Cs2RbZrOF5 (I4mm)
functional: r2SCAN with spin–orbit coupling
spin splitting ΔEVB: 9 meV
conduction-band spin splitting: 0.00 meV

In2RaPo4 (I422)
functional: r2SCAN with spin–orbit coupling
spin splitting ΔEVB: 1 meV
spin-splitting parameter α of the valence band: 0.12 eV Å
conduction-band spin splitting: 2 meV
CB spin-splitting coefficient α: 0.17 eV Å

Bi3TiSbO9 (P21)
functional: r2SCAN with spin–orbit coupling
spin splitting ΔEVB: 8 meV
conduction-band spin splitting: 30 meV
CB spin-splitting coefficient α: 0.35 eV Å

C28H22Cl2N4O8Re2 (P-1)
functional: r2SCAN with spin–orbit coupling
spin splitting ΔEVB: 0.00 meV
spin-splitting parameter α of the valence band: 0.00 eV Å
conduction-band spin splitting: 0.00 meV
CB spin-splitting coefficient α: 0.00 eV Å

YAuSe2 (Ima2)
functional: r2SCAN with spin–orbit coupling
spin splitting ΔEVB: 48 meV
spin-splitting parameter α of the valence band: 0.38 eV Å
conduction-band spin splitting: 83 meV
CB spin-splitting coefficient α: 1.4 eV Å

Y4N2SeS2 (C2/m)
functional: r2SCAN with spin–orbit coupling
spin splitting ΔEVB: 0.00 meV
spin-splitting parameter α of the valence band: 0.00 eV Å
conduction-band spin splitting: 0.00 meV
CB spin-splitting coefficient α: 0.00 eV Å

platinum(IV) sulfide (P63mc)
functional: r2SCAN with spin–orbit coupling
spin splitting ΔEVB: 27 meV
conduction-band spin splitting: 1 meV

TaMgLaBaO6 (F-43m)
functional: r2SCAN with spin–orbit coupling
spin splitting ΔEVB: 0.00 meV
conduction-band spin splitting: 0.00 meV
CB spin-splitting coefficient α: 0.05 eV Å

barium diselenide (C2/m)
functional: r2SCAN with spin–orbit coupling
spin splitting ΔEVB: 0.00 meV
spin-splitting parameter α of the valence band: 0.00 eV Å
conduction-band spin splitting: 0.00 meV
CB spin-splitting coefficient α: 0.00 eV Å

YRbO2 (R-3m)
functional: r2SCAN with spin–orbit coupling
spin splitting ΔEVB: 0.00 meV
spin-splitting parameter α of the valence band: 0.00 eV Å
conduction-band spin splitting: 0.00 meV
CB spin-splitting coefficient α: 0.00 eV Å

RbCaSb (P4/nmm)
functional: r2SCAN with spin–orbit coupling
spin splitting ΔEVB: 0.00 meV
spin-splitting parameter α of the valence band: 0.00 eV Å
conduction-band spin splitting: 0.00 meV
CB spin-splitting coefficient α: 0.00 eV Å

BaPb2Br6 (P-31m)
functional: r2SCAN with spin–orbit coupling
spin splitting ΔEVB: 0.00 meV
spin-splitting parameter α of the valence band: 0.00 eV Å
conduction-band spin splitting: 0.00 meV
CB spin-splitting coefficient α: 0.00 eV Å

Ga3AgK2F12 (R-3m)
functional: r2SCAN with spin–orbit coupling
spin splitting ΔEVB: 0.00 meV
spin-splitting parameter α of the valence band: 0.00 eV Å
conduction-band spin splitting: 0.00 meV
CB spin-splitting coefficient α: 0.00 eV Å

AgRa2IO6 (Fm-3m)
functional: r2SCAN with spin–orbit coupling
spin splitting ΔEVB: 0.00 meV
spin-splitting parameter α of the valence band: 0.00 eV Å
conduction-band spin splitting: 0.00 meV
CB spin-splitting coefficient α: 0.00 eV Å

NaAlH3 (Imm2)
functional: r2SCAN with spin–orbit coupling
spin splitting ΔEVB: 0.00 meV
conduction-band spin splitting: 0.00 meV

Cs2SiTe2Se (C2/m)
functional: r2SCAN with spin–orbit coupling
spin splitting ΔEVB: 0.00 meV
spin-splitting parameter α of the valence band: 0.00 eV Å
conduction-band spin splitting: 0.00 meV
CB spin-splitting coefficient α: 0.00 eV Å